First-principles data

Formula & System & Theory & Third-order force as a percentage of the second-order force for classical thermal displacements & Percentage share of four-phonon interactions in the scattering of heat-conducting phonons & 100 × κ$_C$/(κ$_P$ + κ$_C$) \\
\hline
tialite (Al$_2$TiO$_5$) & at 600 K & DFT-r2SCAN & 17 & 14 & 20 \\